{"formula": "La₂NdTe₆Tl₃", "sg": "C2/m", "xc": "DFT-HSE06", "remark": "4f levels left out", "calculated minimum direct band gap [eV]": 2.02}
{"formula": "C₂₁H₁₅FO₂", "sg": "P2₁", "xc": "r²SCAN+rVV10", "energy separation between the two highest valence bands [eV]": 0.00}
{"formula": "F₆LiRb₂Ti", "sg": "Immm", "xc": "r²SCAN+U", "μ_Ti [μ_B]": 0.72}
{"formula": "BaCu₂Se₂ (100)/AgAlSe₂ (110)", "xc": "r²SCAN+rVV10", "work of interfacial separation [J/m^2]": 0.891, "shortest nearest-neighbor distance across the interface [Å]": 2.34, "interfacial dipole energy [eV]": -0.308}